First-principles data

Calculations on Ba₂AgIn₄Ga₃ [P-4m2] with r2SCAN yield an Im ε_inter at ħω = 0.5 eV of 66, an Im ε_inter at ħω = 0.75 eV of 31, an Im ε_inter at ħω = 1 eV of 26, an Im ε_inter at ħω = 1.25 eV of 22, an Im ε_inter at ħω = 1.5 eV of 25 and an Im ε_inter at ħω = 2 eV of 23.

With r2SCAN, we obtain for PdAu₂Zn [P4/mmm] a ρλ product along the least favorable axis of 30.6 ×10⁻¹⁶ Ω m².

With HSE06, we obtain for a LuCuO₂(01-12) slab [R-3m] (O-terminated, with LuCu beneath, from the bulk band edges) a surface IP of 5.54 eV.

Calculations on hole transport in cubic antiperovskite Na₃OCl with r²SCAN + SOC (remark: The holes are so heavy that they may hop rather than move in bands, which the calculation assumes) yield a Seebeck coefficient at 600 K and a carrier concentration of 1e+18 cm⁻³ of 910 μV K⁻¹, a Seebeck coefficient at 600 K and a carrier concentration of 1e+19 cm⁻³ of 712 μV K⁻¹, a Seebeck coefficient at 600 K and a carrier concentration of 1e+20 cm⁻³ of 514 μV K⁻¹ and a Seebeck coefficient at 600 K and a carrier concentration of 1e+21 cm⁻³ of 317 μV K⁻¹.

Calculations on Cs₂BaCdBr₆ [P2₁/c] with r²SCAN+rVV10 yield a bromine 4p occupation number per atom of 5.7 and an occupied Br 4p band center relative to the valence band maximum of -0.75 eV.

With r2SCAN, we obtain for SnPbSi [P-3m1] a lowest zone-center optical phonon frequency (negative if imaginary) of 23.38 cm^-1.

With r²SCAN+rVV10, we obtain for Ca2SnBr6 [P-31m] a tin 5s occupation number per atom of 2.0, an occupied Sn 5s band center relative to the valence band maximum of -4.97 eV, a tin 5p occupation number per atom of 1.5, a bromine 4p occupation number per atom of 5.6 and an occupied Br 4p band center relative to the valence band maximum of -2.39 eV.

With r2SCAN, we obtain for Nb₅Pt₄Au [P4/mmm] a mean Nb Bader volume of 13.5 Å³, a mean Pt Bader volume of 19.1 Å³ and a mean Au Bader volume of 19.8 Å³.

With SOGGA, we obtain for SnPtNi6 [P4/mmm] an electronic DOS in a window of about ±0.4 eV centered on the Fermi energy of 1.257 states/eV per atom, a spin polarisation near the Fermi level of -29.09 % and a max. atomic spin moment m_s of 0.694 μ_B.

With HSE06 + SOC, we obtain for the CdₓMg₁₋ₓS (x = 0.25)–ZnSe₁₋ₓTeₓ (x = 0.125) heterointerface, pseudomorphic on GaAs(110) a ΔE_c (ZnSe₀.₈₇₅Te₀.₁₂₅ relative to Cd₀.₂₅Mg₀.₇₅S) of -0.111 eV, a ΔE_v (Cd₀.₂₅Mg₀.₇₅S relative to ZnSe₀.₈₇₅Te₀.₁₂₅) of -1.52 eV, a calculated energy gap of Cd₀.₂₅Mg₀.₇₅S of 3.71 eV and a calculated energy gap of ZnSe₀.₈₇₅Te₀.₁₂₅ of 2.08 eV.

Calculations on BaSc₄Ru₃Sb [P4/nmm] with r2SCAN yield a total magnetic moment per atom of 0.00 μ_B/atom.

With r²SCAN+SOC, we obtain for Sn₄GePb₃ [Pmm2] a calculated band gap E_g of 0.00 eV.